Calculated properties

r2SCAN run on ordered Ga₀.₂₅Al₀.₇₅N [No. 8] finished: pressure dependence ∂νi/∂P of the highest-frequency vibration = 4.1 cm-1/GPa, Grüneisen constant of the highest-frequency vibration = 1.15, lowest mode Grüneisen parameter γi, excluding modes below 50 cm-1 = -0.1, K0 = 208 GPa
r2SCAN run on La₃Pd₄Zn₄ [No. 71] finished: pressure dependence ∂νi/∂P of the highest-frequency vibration = 3.7 cm-1/GPa, Grüneisen constant of the highest-frequency vibration = 1.71, lowest mode Grüneisen parameter γi, excluding modes below 50 cm-1 = 0.4, K0 = 86 GPa
r2SCAN run on AgBiMo₂O₈ [No. 82] finished: pressure dependence ∂νi/∂P of the highest-frequency vibration = 1.4 cm-1/GPa, Grüneisen constant of the highest-frequency vibration = 0.15, lowest mode Grüneisen parameter γi, excluding modes below 50 cm-1 = -0.93, K0 = 89 GPa
r2SCAN+rVV10 run on W3MoSe8 [P-6m2] finished: pressure dependence ∂νi/∂P of the highest-frequency vibration = 2.0 cm-1/GPa, Grüneisen constant of the highest-frequency vibration = 0.22, lowest mode Grüneisen parameter γi, excluding modes below 50 cm-1 = 0.2, K0 = 39 GPa
r2SCAN run on MgB4 [Pnma] finished: pressure dependence ∂νi/∂P of the highest-frequency vibration = 8.7 cm-1/GPa, Grüneisen constant of the highest-frequency vibration = 1.25, lowest mode Grüneisen parameter γi, excluding modes below 50 cm-1 = 0.31, K0 = 162 GPa
r2SCAN run on scheelite-type CaZnF₄ finished: pressure dependence ∂νi/∂P of the highest-frequency vibration = 3.9 cm-1/GPa, Grüneisen constant of the highest-frequency vibration = 0.64, lowest mode Grüneisen parameter γi, excluding modes below 50 cm-1 = -3.3, K0 = 78 GPa
r2SCAN run on Co4SnSb12 [Im-3] finished: pressure dependence ∂νi/∂P of the highest-frequency vibration = 5.3 cm-1/GPa, Grüneisen constant of the highest-frequency vibration = 1.93, lowest mode Grüneisen parameter γi, excluding modes below 50 cm-1 = 0.5, K0 = 91 GPa
r2SCAN run on marcasite-type RuP2 [Pnnm] finished: pressure dependence ∂νi/∂P of the highest-frequency vibration = 3.1 cm-1/GPa, Grüneisen constant of the highest-frequency vibration = 1.21, lowest mode Grüneisen parameter γi, excluding modes below 50 cm-1 = 0.89, K0 = 197 GPa
r2SCAN run on CaCuSb [No. 194] finished: pressure dependence ∂νi/∂P of the highest-frequency vibration = 5.5 cm-1/GPa, Grüneisen constant of the highest-frequency vibration = 1.30, lowest mode Grüneisen parameter γi, excluding modes below 50 cm-1 = -3.7, K0 = 53 GPa
r2SCAN run on FeSi-type PdAl finished: pressure dependence ∂νi/∂P of the highest-frequency vibration = 3.8 cm-1/GPa, Grüneisen constant of the highest-frequency vibration = 1.87, lowest mode Grüneisen parameter γi, excluding modes below 50 cm-1 = 1.4, K0 = 166 GPa
r2SCAN run on Ba₃(BO₃)P [No. 194] finished: pressure dependence ∂νi/∂P of the highest-frequency vibration = 7.0 cm-1/GPa, Grüneisen constant of the highest-frequency vibration = 0.27, lowest mode Grüneisen parameter γi, excluding modes below 50 cm-1 = -0.05, K0 = 46 GPa
r2SCAN+rVV10 run on AgIn3P2Te2 [P-4m2] finished: pressure dependence ∂νi/∂P of the highest-frequency vibration = 6.2 cm-1/GPa, Grüneisen constant of the highest-frequency vibration = 1.13, lowest mode Grüneisen parameter γi, excluding modes below 50 cm-1 = -0.8, K0 = 56 GPa
r2SCAN+U run on TaV₂O₆ [No. 38] finished: pressure dependence ∂νi/∂P of the highest-frequency vibration = 2.6 cm-1/GPa, Grüneisen constant of the highest-frequency vibration = 0.67, lowest mode Grüneisen parameter γi, excluding modes below 50 cm-1 = -4.0, K0 = 212 GPa
r2SCAN run on Sr2CaO3 [P-3m1] finished: pressure dependence ∂νi/∂P of the highest-frequency vibration = 5.2 cm-1/GPa, Grüneisen constant of the highest-frequency vibration = 1.10, lowest mode Grüneisen parameter γi, excluding modes below 50 cm-1 = 1.0, K0 = 100 GPa